{"formula": "3R-silver aluminum oxide", "case": "CB electrons", "xc": "HSE06+SOC", "maximum power factor per unit relaxation time (PF/τ) at 300 K [×10¹⁰ W/(m K² s)]": 4.2, "maximum power factor per unit relaxation time (PF/τ) at 600 K [×10¹⁰ W/(m K² s)]": 12, "maximum power factor per unit relaxation time (PF/τ) at 900 K [×10¹⁰ W/(m K² s)]": 22}
{"formula": "amorphous Si4O5N2", "case": "Os on Si's site", "xc": "DFT-HSE06", "remark": "this method failed its lab check in oxides; a learned potential made the glass; HSE06 spreads holes too much in silica; often metastable", "standard deviation of the (+2/+1) charge transition level above the VBM across sites [eV]": 0.18}
{"formula": "T′-phase lanthanum cuprate", "case": "substitutional Br impurity at the O site (4-fold site), 25% Br", "xc": "WC", "N(E) within ~0.4 eV of EF [states/eV per atom]": 0.020}
{"formula": "AcPO4", "sg": "P21/c", "xc": "DFT-r2SCAN", "valence-band separation Ev1 − Ev2 [eV]": 0.00}
{"formula": "LaRhCo2", "sg": "R-3m", "xc": "DFT-HSE06", "formation energy from the elements [eV/atom]": -0.35}
{"formula": "HfNbB2", "sg": "Amm2", "xc": "DFT-r2SCAN", "C44 [GPa]": 200, "C55 [GPa]": 197, "C66 [GPa]": 235}
{"formula": "aluminum nitride", "case": "Li-Be pair (Li_{Al}–Be_{Al})", "xc": "DFT-HSE06", "total magnetic moment in charge state -1 [μB]": 2, "total magnetic moment in charge state -2 [μB]": 1, "total magnetic moment in charge state -3 [μB]": 0}
{"formula": "La3Gd5O12", "sg": "I2_12_12_1", "xc": "DFT-r2SCAN", "C44 [GPa]": 60.6, "C55 [GPa]": 60.2, "C66 [GPa]": 58.6}
{"formula": "chalcopyrite cadmium silicon arsenide", "xc": "r2SCAN+rVV10", "lattice thermal conductivity along the most conductive direction at 300 K (BTE, r2SCAN) [W/m·K]": 7.89}
{"formula": "YPt2Al3", "sg": "C2/m", "xc": "DFT-r2SCAN", "Re(ε) at 633 nm": -9.5, "imaginary part of the dielectric function at 633 nm": 12}
{"formula": "La8Cu2In", "sg": "C2/m", "xc": "DFT-r2SCAN", "Im ε_inter at ħω = 0.5 eV": 96, "Im ε_inter at ħω = 0.75 eV": 65, "Im ε_inter at ħω = 1 eV": 52, "Im ε_inter at ħω = 1.25 eV": 42, "Im ε_inter at ħω = 1.5 eV": 33, "Im ε_inter at ħω = 2 eV": 22}
{"formula": "Sr2NiZn3Ge4", "sg": "P-4m2", "xc": "DFT-r2SCAN", "formation energy from the elements [eV/atom]": -0.40}
{"formula": "Y2Fe17C3", "sg": "R-3m", "xc": "DFT-r2SCAN", "Y atomic magnetic moment μ(Y) [μB]": -0.12, "C atomic magnetic moment μ(C) [μB]": -0.13}
{"formula": "Ge3O3N2", "sg": "Pbam", "xc": "DFT-HSE06", "calculated direct band gap [eV]": 3.78}
{"formula": "Cu3Te2Se", "sg": "Imm2", "xc": "DFT-r2SCAN", "shear modulus [GPa]": 9.9, "Young's modulus (Y) [GPa]": 28.3, "Poisson's ratio (μ)": 0.43, "theoretical density [g/cc]": 6.27, "bulk modulus under hydrostatic loading [GPa]": 64.9, "universal anisotropy index (5G_V/GR + KV/KR − 6)": 2.2}
{"formula": "VOSe", "sg": "C2/m", "xc": "HSE06+D3", "cell volume per atom [A^3/atom]": 15.8}
{"formula": "CsFe(SO4)2", "sg": "P-3", "xc": "r2SCAN+SOC", "anisotropy constant K [MJ/m³]": 0.051, "magnetocrystalline anisotropy energy [meV per magnetic atom]": 0.058}
{"formula": "α-quartz germania", "case": "H-vacancy pair (H_{i}–V_{Ge})", "xc": "DFT-r2SCAN", "remark": "v_Ge–H_i can rearrange into a lower defect", "metastable double acceptor level (1-/2-) above Ev [eV]": 3.14}
{"formula": "Ga3Al3P4As2", "sg": "Pmm2", "xc": "DFT-r2SCAN", "lowest zone-center optical phonon frequency (negative if imaginary) [cm-1]": 71.68, "lattice thermal conductivity (κxx + κyy + κzz)/3 at 300 K [W/m·K]": 30.54, "orientation-averaged phonon thermal conductivity at 300 K for isotopically pure material [W/m·K]": 31.08}
{"formula": "ScZn4Al", "sg": "C2/m", "xc": "DFT-r2SCAN", "intensity reflection coefficient at 450 nm [%]": 58, "intensity reflection coefficient at 550 nm [%]": 60, "intensity reflection coefficient at 633 nm [%]": 60, "intensity reflection coefficient at 650 nm [%]": 60}
{"formula": "silicon", "case": "Ni-Zn pair (Ni_{i}–Zn_{Si})", "xc": "DFT-r2SCAN", "acceptor level (0/1-) above Ev [eV]": 0.41}
{"formula": "Cu2O", "sg": "Pn-3m", "case": "+2.25% uniaxial strain along [111]", "xc": "N12", "E(ε) − E(0) [meV per atom]": 0.137, "σ_uniaxial (tensile > 0) [GPa]": 0.273}
{"formula": "KBaAs", "sg": "P6_3/mmc", "xc": "DFT-HSE06", "cell volume per atom [A^3/atom]": 33.5}
{"formula": "interface between V3Si and SiGe(110)", "xc": "r2SCAN with HSE06 band edges", "φBn [eV]": 0.59, "φBp [eV]": 0.44}
{"formula": "Gd12Ta3VO28", "sg": "C2/m", "xc": "DFT-r2SCAN", "bulk elastic modulus [GPa]": 140}
{"formula": "YCu2O4", "sg": "C2/c", "case": "at 600 K", "xc": "DFT-r2SCAN", "cubic-to-harmonic force ratio in percent at classical thermal displacements": 23, "100 × τ_4ph⁻¹/τ_total⁻¹ for heat-carrying modes": 6, "coherence contribution to lattice thermal conductivity in percent": 7}
{"formula": "PbFeIO6", "sg": "P312", "xc": "DFT-r2SCAN", "largest on-site spin moment (sphere-integrated) [μB]": 3.91}
{"formula": "Mg2In", "sg": "Pmmn", "xc": "DFT-r2SCAN", "bulk elastic modulus [GPa]": 46}
{"formula": "Cr4Al11", "sg": "P-1", "case": "at 4 GPa", "xc": "MACE-MPA-0 (machine-learned potential)", "cell volume per atom [A^3/atom]": 14.2}
{"formula": "Zr3V2Ga6", "sg": "Pmmn", "xc": "DFT-r2SCAN", "Zr 4d PDOS per atom integrated over occupied states": 3.1, "centre of gravity of the occupied Zr 4d states with respect to the Fermi energy [eV]": -2.05, "V 3d PDOS per atom integrated over occupied states": 3.9, "centre of gravity of the occupied V 3d states with respect to the Fermi energy [eV]": -1.44, "Ga 4s PDOS per atom integrated over occupied states": 1.1, "centre of gravity of the occupied Ga 4s states with respect to the Fermi energy [eV]": -6.60}
{"formula": "La2Ni2Al", "sg": "P4/mbm", "xc": "DFT-r2SCAN", "CIE 1976 lightness": 81, "a*": -1, "CIE b*": 0.00, "metric chroma C*ab": 1}
{"formula": "HfAuCu4", "sg": "F-43m", "case": "+2% biaxial strain in the (001) plane", "xc": "DFT-r2SCAN", "lowest zone-center optical phonon frequency (negative if imaginary) [cm-1]": 91.59}